Computed values

We ran DFT-PBEsol on the Ti-Nb-Tc compound Ti2Nb2Tc (C2/m) and found that its volume of the conventional unit cell is 161.9 Å³ and its number of atoms in the cell is 10. We ran r2SCAN+rVV10 on ZrSeS (P-31m) and found that its unit cell volume is 878.0 Å³, its number of atoms in the cell is 36 and its volume per atom is 24.39 Å³. When ZrCu4Si2 (zirconium copper silicide) (P42/mnm) is calculated with DFT-r2SCAN, the cell volume V (14 atoms) is 187.9 Å³ and the volume per atom is 13.42 Å³. We ran r2SCAN+D4 on BiAuS2 (P3121) and found that its cell volume V is 297.2 Å³ and its number of formula units Z is 3. We ran DFT-r2SCAN on Zn2Sb2O7 (C2/m) and found that its unit cell volume (22 atoms) is 313.6 Å³ and its volume per atom is 14.26 Å³. When TlMoBr6 (thallium molybdenum bromide) (P-1) is calculated with r2SCAN+U+rVV10, the cell volume V is 468.0 Å³, the number of formula units Z is 2 and the volume per atom is 29.25 Å³. We ran DFT-r2SCAN on Cu2HgSnS4 (I-42m) and found that its unit cell volume (16 atoms) is 341.2 Å³. We ran HSE06+D3 on HfGe2SSe5 (Cm) and found that its unit cell volume (18 atoms) is 438.4 Å³. When TmTa2Pt15Sn2 (P4/mmm) is calculated with DFT-r2SCAN, the volume of the unit cell is 323.0 Å³ and the number of atoms in the cell is 20. When the Y-Pd-Pt-Al compound YPdPtAl (P63mc) is calculated with DFT-r2SCAN, the cell volume V (8 atoms) is 149.4 Å³. When Ba2CdUO6 (barium cadmium uranium oxide) (Fm-3m) is calculated with CHGNet 0.3.0 (machine-learned potential), the conventional cell volume (40 atoms) is 666.6 Å³. We ran r2SCAN+U on RbNiF4 (Pmma) and found that its volume of the conventional unit cell is 171.6 Å³ and its number of atoms in the cell is 12. When RuBi2 (Fm-3m) is calculated with vdW-DF3-opt1, the unit-cell volume is 290.7 Å³ and the number of formula units Z is 4. We ran PET-MAD-S 1.6 (machine-learned potential) on Hg4S3Se (I4/mmm) and found that its unit cell volume (16 atoms) is 350.4 Å³. When NaMgP (sodium magnesium phosphide) (P63mc) is calculated with DFT (LDA), the volume of the unit cell (Z = 2) is 140.8 Å³. We ran DFT-r2SCAN on Nb (Im-3m) and found that its conventional cell volume (2 atoms) is 35.89 Å³. We ran DFT (LDA) on TaSiGe (P3212) and found that its conventional cell volume is 133.0 Å³, its number of formula units Z is 3 and its volume per atom is 14.78 Å³. When pyrite-type MgSe2 is calculated with SOGGA, the unit cell volume (12 atoms) is 261.8 Å³. We ran DFT-r2SCAN on Ir3Ge2 (iridium germanide) (Cmcm) and found that its unit-cell volume is 298.0 Å³ and its number of atoms in the cell is 20. We ran DFT-r2SCAN on SrCa3O4 (strontium calcium oxide) (Pm-3m) and found that its unit cell volume is 117.6 Å³, its number of formula units Z is 1 and its volume per atom is 14.70 Å³. We ran DFT-HSE06 on AlPt2In (Cmcm) and found that its volume of the conventional unit cell is 277.2 Å³ and its number of atoms in the cell is 16. When ordered Hg0.5Cd0.5Se (Cm) is calculated with DFT-HSE06, the volume of the conventional unit cell is 467.7 Å³ and the number of atoms in the cell is 16. We ran SCAN on half-Heusler HfPtSn and found that its unit cell volume is 249.6 Å³, its number of formula units Z is 4 and its volume per atom is 20.80 Å³. We ran PET-OMAD-S (machine-learned potential) on the Ru-Pb compound Ru7Pb3 (C2/m) and found that its unit cell volume is 322.7 Å³ and its number of formula units Z is 2.